First-principles data

Crystal	Symmetry	Theory	Result
Al8NbZr3	R3m	DFT (r2SCAN)	interband ε2 (3 eV) 19; interband ε2 (5 eV) 12
Ga2Rh4FeMn	P4/mmm	DFT (r2SCAN)	interband ε2 (0.5 eV) 9.4; interband ε2 (0.75 eV) 19; interband ε2 (1 eV) 23; interband ε2 (1.25 eV) 27; interband ε2 (1.5 eV) 28; interband ε2 (2 eV) 23
ZnNiY2Si2	Pmm2	DFT (r2SCAN)	interband ε2 (3 eV) 7.2; interband ε2 (5 eV) 9.8
GaPdCa2	R3m	r2SCAN+rVV10	interband ε2 (3 eV) 2.9; interband ε2 (5 eV) 3.6
In2AuPd8	C2/m	DFT (r2SCAN)	interband ε2 (3 eV) 10; interband ε2 (5 eV) 5.4
Ga2Pd5MgCa2	P4/mbm	DFT (r2SCAN)	interband ε2 (0.5 eV) 70; interband ε2 (0.75 eV) 45; interband ε2 (1 eV) 40; interband ε2 (1.25 eV) 29; interband ε2 (1.5 eV) 20; interband ε2 (2 eV) 10
Bi2Sc2K2Se	I4/mmm	r2SCAN+rVV10	interband ε2 (0.5 eV) 3.3; interband ε2 (0.75 eV) 2.2; interband ε2 (1 eV) 5.7; interband ε2 (1.25 eV) 9.9; interband ε2 (1.5 eV) 8.4; interband ε2 (2 eV) 9.9
Pt4YSrSi4	P4mm	DFT (r2SCAN)	interband ε2 (3 eV) 8.1; interband ε2 (5 eV) 7.3
SnCuOS	P4/nmm	r2SCAN+rVV10	interband ε2 (3 eV) 2.2; interband ε2 (5 eV) 4.3
Bi2PtLi	P-3m1	DFT (r2SCAN)	interband ε2 (0.5 eV) 30; interband ε2 (0.75 eV) 32; interband ε2 (1 eV) 26; interband ε2 (1.25 eV) 34; interband ε2 (1.5 eV) 34; interband ε2 (2 eV) 24
Ca3Pd2Zn9	Immm	DFT (r2SCAN)	interband ε2 (3 eV) 6.3; interband ε2 (5 eV) 4.6
Ca2Co12P7	P-6	DFT (r2SCAN)	interband ε2 (0.5 eV) 39; interband ε2 (0.75 eV) 41; interband ε2 (1 eV) 35; interband ε2 (1.25 eV) 36; interband ε2 (1.5 eV) 28; interband ε2 (2 eV) 22
Zr4InSi	P4/mcc	DFT (r2SCAN)	interband ε2 (0.5 eV) 64; interband ε2 (0.75 eV) 37; interband ε2 (1 eV) 35; interband ε2 (1.25 eV) 28; interband ε2 (1.5 eV) 20; interband ε2 (2 eV) 18
La3Ag2Zn	P4/mmm	DFT (r2SCAN)	interband ε2 (3 eV) 7.2; interband ε2 (5 eV) 5.4
ordered ZrIn0.8Al0.2	P4/mmm	DFT (r2SCAN)	interband ε2 (0.5 eV) 49; interband ε2 (0.75 eV) 16; interband ε2 (1 eV) 20; interband ε2 (1.25 eV) 21; interband ε2 (1.5 eV) 19; interband ε2 (2 eV) 16
LaPt2GaGe	P4/nmm	DFT (r2SCAN)	interband ε2 (3 eV) 8.3; interband ε2 (5 eV) 8.6